DFT results

Crystal & Symmetry & Case & Theory & Result \\
\hline
Mg$_2$Co$_3$Ga & R$\bar{3}$m & - & r2SCAN & energy above hull 0.0 meV/atom; cohesive energy 3.55 eV/atom; states at Fermi level 0.31 per eV per atom; unenhanced Sommerfeld coefficient 4.38 mJ/(mol K²); density 5.86 g/cm³ \\
NiRh6Ir5 & Cmmm & - & r2SCAN & energy above hull 23 meV/atom; cohesive energy 6.08 eV/atom; states at Fermi level 1.02 per eV per atom; unenhanced Sommerfeld coefficient 29.0 mJ/(mol K²); density 16.55 g/cm³; formation energy with spin-orbit coupling -0.014 eV/atom \\
Co2Cu3 & R-3m & double counting: fixed, bands: r2scan, kelvin: 600 & r²SCAN+DMFT at 600 K with a fixed double counting & magnetic ions' share of the states at the poorer edge of the gap by DMFT, taken as 0 if there is no gap or a wide band sets it 0.00 %; electronic heat capacity coefficient by DMFT 27.5 mJ/(mol K²) \\
Y$_3$Ga$_5$ & Pnma & - & r2SCAN & energy above hull 30 meV/atom; cohesive energy 4.06 eV/atom; states at Fermi level 0.46 per eV per atom; unenhanced Sommerfeld coefficient 8.64 mJ/(mol K²); density 6.06 g/cm³ \\
ZrCo4Sn6 & I-42m & - & r2SCAN & energy above hull 131 meV/atom; cohesive energy 4.03 eV/atom; states at Fermi level 0.49 per eV per atom; unenhanced Sommerfeld coefficient 12.8 mJ/(mol K²); density 8.55 g/cm³; formation energy with spin-orbit coupling -0.012 eV/atom \\
Mn$_6$CAs$_2$ & P$\bar{3}$1m & P = 10 GPa & PBEsol+DMFT & electronic heat capacity coefficient γ 51.903 mJ/(mol K²) \\
Ag2Ni3F8 & C2/m & - & r²SCAN+U & isochoric heat capacity (50 K) 66 J/(mol K); isochoric heat capacity (100 K) 146 J/(mol K); isochoric heat capacity (200 K) 243 J/(mol K); isochoric heat capacity (298 K) 282 J/(mol K); isochoric heat capacity (600 K) 312 J/(mol K); isochoric heat capacity (1000 K) 320 J/(mol K) \\
WCr2PtC & P4/mmm & - & PBEsol+DMFT & electronic heat capacity coefficient γ 20.840 mJ/(mol K²) \\
V$_2$BC & Cmcm & - & r²SCAN, harmonic, at constant volume & harmonic heat capacity at 298 K by r2SCAN 67.6 J/(mol K) \\
SrBi2O6 & P-31m & - & PBEsol & lowest optical phonon at the zone centre (negative if imaginary) 81.67 cm⁻¹; mean linear thermal expansion coefficient at 300 K 6.967 10⁻⁶/K; mean Grüneisen parameter at 300 K 0.705; heat capacity at constant pressure at 300 K 183.06 J/(mol K); entropy at 298.15 K 218.97 J/(mol K) \\
Ba$_5$GaBr$_5$ & C2/m & - & r²SCAN+rVV10 & energy above hull 45 meV/atom; cohesive energy 3.76 eV/atom; states at Fermi level 0.22 per eV per atom; unenhanced Sommerfeld coefficient 5.7 mJ/(mol K²); density 4.25 g/cm³ \\
SrZn2GaSi & I4mm & - & r2SCAN & energy above hull 0.0 meV/atom; cohesive energy 2.85 eV/atom; states at Fermi level 0.23 per eV per atom; unenhanced Sommerfeld coefficient 2.75 mJ/(mol K²); density 5.40 g/cm³ \\